formula & space group & theory & result \\
\hline
YVSeS3 & P-1 & r²SCAN+rVV10 & exfoliation energy normalised by in-plane area 16.2 meV Å⁻²; energy of exfoliation 58 meV/atom; ionisation energy I of the free-standing layer 6.68 eV; single-layer electron affinity 5.25 eV \\
YSiTe3 & P21/m & r²SCAN+rVV10 & exfoliation energy normalised by in-plane area 19.6 meV Å⁻²; exfoliation energy E_exf (dispersion term omitted) 4.83 meV Å⁻² \\
Sb2S3 & R-3m & r²SCAN+rVV10 & exfoliation energy normalised by in-plane area 18.0 meV Å⁻²; energy of exfoliation 47 meV/atom; ionisation energy I of the free-standing layer 5.97 eV \\
V2O3(SeO3)2 & P21/c & r²SCAN+rVV10 & exfoliation energy normalised by in-plane area 23.5 meV Å⁻²; energy of exfoliation 56 meV/atom; ionisation energy I of the free-standing layer 7.86 eV; single-layer electron affinity 5.51 eV; monolayer thickness between outermost atomic centers 4.26 Å \\
VSe2Br2 & P-1 & r²SCAN+rVV10 & exfoliation energy normalised by in-plane area 15.4 meV Å⁻²; energy of exfoliation 60 meV/atom; ionisation energy I of the free-standing layer 5.92 eV; single-layer electron affinity 4.49 eV \\
gold molybdenum telluride AuMo6Te6 & C2/m & r²SCAN+rVV10 & exfoliation energy normalised by in-plane area 21.7 meV Å⁻²; energy of exfoliation 69 meV/atom; monolayer DOS at EF 0.29 per eV per atom; work function of the layer 4.88 eV; monolayer thickness between outermost atomic centers 6.42 Å \\
Si2Se & Pmmn & r²SCAN+D4 & exfoliation energy normalised by in-plane area 22.0 meV Å⁻² \\
niobium selenide Nb3Se2 & I4/mmm & r²SCAN+D4 & exfoliation energy normalised by in-plane area 22.13 meV Å⁻² \\
HfNAt & Pmmn & r²SCAN+rVV10 & exfoliation energy normalised by in-plane area 17.6 meV Å⁻²; energy of exfoliation 45 meV/atom; ionisation energy I of the free-standing layer 5.34 eV; single-layer electron affinity 3.76 eV \\
TeSe2 & R-3m & r²SCAN+rVV10 & exfoliation energy normalised by in-plane area 20.3 meV Å⁻²; exfoliation energy E_exf (dispersion term omitted) 5.21 meV Å⁻² \\
Ta2Ni7Te & I4mm & r²SCAN+rVV10 & exfoliation energy normalised by in-plane area 33.7 meV Å⁻²; exfoliation energy E_exf (dispersion term omitted) 9.3 meV Å⁻² \\